Simulation summary

Calculations on intermetallic SrCaSn₂ in P4/mmm, No. 123 with r2SCAN meta-GGA yield an average net Bader charge per Sr atom of 1.27 e, an average net Bader charge per Ca atom of 1.33 e and an average net Bader charge per Sn atom of -1.30 e.

Calculations on the rubidium lithium lutetium antimonide Rb₂LiLuSb₂ in Ibam, No. 72 with r²SCAN+rVV10 yield an average net Bader charge per Rb atom of 0.73 e, an average net Bader charge per Li atom of 0.87 e, an average net Bader charge per Lu atom of 1.56 e and an average net Bader charge per Sb atom of -1.95 e.

Calculations on Na₂Se₅Si₂ in Cmcm, No. 63 with r²SCAN+rVV10 yield an average net Bader charge per Na atom of 0.87 e, an average net Bader charge per Si atom of 2.24 e and an average net Bader charge per Se atom of -1.25 e.

Calculations on the rubidium nickel arsenide RbNi₄As₃ in P4/mmm, No. 123 with r2SCAN meta-GGA yield an average net Bader charge per Rb atom of 0.76 e, an average net Bader charge per Ni atom of 0.12 e and an average net Bader charge per As atom of -0.41 e.

With r2SCAN meta-GGA, we obtain for F₉SbSn₃ in Pbcm, No. 57 an average net Bader charge per Sn atom of 1.62 e, an average net Bader charge per Sb atom of 2.23 e and an average net Bader charge per F atom of -0.79 e.

Calculations on intermetallic Au₂HfAl in P6₃/mmc, No. 194 with r2SCAN meta-GGA yield an average net Bader charge per Au atom of -1.75 e, an average net Bader charge per Hf atom of 1.83 e and an average net Bader charge per Al atom of 1.67 e.

Calculations on intermetallic MgRhCu₂ in F4̄3m, No. 216 with r2SCAN meta-GGA yield an average net Bader charge per Mg atom of 1.58 e, an average net Bader charge per Rh atom of -1.11 e and an average net Bader charge per Cu atom of -0.24 e.

With r2SCAN meta-GGA, we obtain for the calcium silver arsenide CaAgAs in P6₃mc, No. 186 an average net Bader charge per Ca atom of 1.45 e, an average net Bader charge per Ag atom of -0.27 e and an average net Bader charge per As atom of -1.18 e.

With r2SCAN meta-GGA, we obtain for Pb2Cd3(SeO3)4I2 in P2/c an average net Bader charge per Pb atom of 1.37 e, an average net Bader charge per Cd atom of 1.43 e, an average net Bader charge per Se atom of 2.03 e, an average net Bader charge per I atom of -0.64 e and an average net Bader charge per O atom of -1.15 e.

With r²SCAN+rVV10, we obtain for the rubidium potassium cobalt selenide RbKCo₂Se₄ in C2, No. 5 an average net Bader charge per Rb atom of 0.80 e, an average net Bader charge per K atom of 0.83 e, an average net Bader charge per Co atom of 0.67 e and an average net Bader charge per Se atom of -0.75 e.

With r2SCAN meta-GGA, we obtain for intermetallic CaLaMgZn in F4̄3m, No. 216 an average net Bader charge per Ca atom of 1.27 e, an average net Bader charge per La atom of 0.85 e, an average net Bader charge per Mg atom of -0.59 e and an average net Bader charge per Zn atom of -1.53 e.

Calculations on BaSrYNbO6 in P222 with r2SCAN meta-GGA yield an average net Bader charge per Ba atom of 1.57 e, an average net Bader charge per Sr atom of 1.64 e, an average net Bader charge per Y atom of 2.21 e, an average net Bader charge per Nb atom of 2.87 e and an average net Bader charge per O atom of -1.38 e.